Calculated properties

DFT-HSE06 gives RaBe2As2 in I4/mmm, tetragonal a cell volume V of 204.4 Å³ and a number of formula units Z of 2. r2SCAN+U predicts that Y16Ni15ThO56 in R-3m, rhombohedral has a cell volume V (hexagonal axes, 264 atoms) of 2909 Å³ and a volume per atom of 11.02 Å³. DFT-PBE predicts that Bi12TiO20 in I23 has a cell volume V (66 atoms) of 1111 Å³ and a volume per atom of 16.83 Å³. DFT-PBEsol predicts that AuCu2AsSe4 in P-42m, tetragonal has a cell volume V of 157.9 Å³ and a number of formula units Z of 1.